crystal  space group  system  theory  electrical resistivity at 300 K [μΩ cm]
CaMgAl  P-62m  -  r²SCAN  27
hexagonal molybdenum phosphide  P-6m2  +1.5% equibiaxial strain in (0001), other strain components zero  r²SCAN  12